Within r2SCAN+D3(BJ), Ca2 F1 P1 (Pmmn) is found to have a volume of the conventional unit cell (Z = 2) of 166.8 Å³ and a volume per atom of 20.85 Å³.
Ge1 Pt12 Si3 (Cm) was studied in GGA-PBEsol, where its unit cell volume equals 471.1 Å³ and its number of formula units Z equals 2.
Within GGA-PBE, Pb1 S1 Se1 Sn1 (P4/mmm) is found to have a cell volume V of 110.2 Å³, a number of formula units Z of 1 and a volume per atom of 27.55 Å³.
Within r²SCAN, Cu1 Mn1 O2 (P-1) is found to have a cell volume (Z = 1) of 45.87 Å³ and a volume per atom of 11.47 Å³.
Ir2 Mg1 Rh1 (Imm2) was studied in r²SCAN, where its unit cell volume equals 114.2 Å³ and its number of atoms in the cell equals 8.
CdZn4O5 (Cm) was studied in GGA-PBEsol, where its unit cell volume equals 252.0 Å³ and its number of atoms in the cell equals 20.
Within Stillinger-Weber (force field), Cd1 Hg3 Se3 Te1 (R3m) is found to have a cell volume V (hexagonal axes) of 705.7 Å³, a number of formula units Z of 3 and a volume per atom of 29.40 Å³.
Within r²SCAN, Sc4Ni2PdIn (R-3m) is found to have a unit cell volume (hexagonal axes, Z = 3) of 429.8 Å³ and a volume per atom of 17.91 Å³.
Within HSE03, Sn3Ge (Fm-3m) is found to have a cell volume V of 397.1 Å³ and a number of atoms in the cell of 16.
Rh10SiGe5 (Pm) was studied in MACE-MPA-0 (machine-learned potential), where its unit cell volume equals 228.0 Å³, its number of atoms in the cell equals 16 and its volume per atom equals 14.25 Å³.
Ag1 Al1 P2 Se6 (C2) was studied in r2SCAN+rVV10, where its unit cell volume (20 atoms) equals 471.8 Å³.
A15 trichromium silicide was studied in r²SCAN, where its unit cell volume equals 89.45 Å³, its number of atoms in the cell equals 8 and its volume per atom equals 11.18 Å³.
Within r2SCAN+rVV10, Ca2Sc2O5 (R-3m) is found to have a unit-cell volume (hexagonal axes, Z = 3) of 326.4 Å³ and a volume per atom of 12.09 Å³.
Within r2SCAN+rVV10, Ba(IO3)(NO3) (Cm) is found to have a unit cell volume (Z = 2) of 296.1 Å³.
In1 Rh2 Y2 (Immm) was studied in HISS, where its volume of the unit cell equals 211.2 Å³, its number of atoms in the cell equals 10 and its volume per atom equals 21.12 Å³.
vanadyl molybdate (Cc) was studied in r2SCAN+U, where its unit-cell volume (28 atoms) equals 398.7 Å³.
RuFeP4 (P2/m) was studied in PBEsol+U, where its unit-cell volume (6 atoms) equals 79.74 Å³.
As1 Au1 Sr1 (P-6m2) was studied in GGA-PBEsol, where its volume of the unit cell (Z = 1) equals 73.14 Å³ and its volume per atom equals 24.38 Å³.
Hf2GeTe2 (P-3m1) was studied in r2SCAN+rVV10, where its cell volume V (Z = 1) equals 131.1 Å³ and its volume per atom equals 26.22 Å³.
Within r²SCAN, Re1 Ru1 Sc2 (P4/mmm) is found to have a unit-cell volume of 138.5 Å³, a number of formula units Z of 2 and a volume per atom of 17.31 Å³.
Cu3 Rh1 (I4/mmm) was studied in MACE-MPA-0 (machine-learned potential), where its cell volume V equals 101.1 Å³ and its number of formula units Z equals 2.
Ir1 La1 P1 Si1 (P4/nmm) was studied in r²SCAN, where its unit cell volume (Z = 2) equals 160.2 Å³ and its volume per atom equals 20.03 Å³.
As6 Ga3 Rb2 Zn3 (R32) was studied in r2SCAN+rVV10, where its volume of the conventional unit cell (hexagonal axes) equals 1024 Å³, its number of atoms in the cell equals 42 and its volume per atom equals 24.38 Å³.
Au3 Cu1 La4 (Pmm2) was studied in GGA-PBEsol, where its cell volume equals 207.9 Å³ and its number of atoms in the cell equals 8.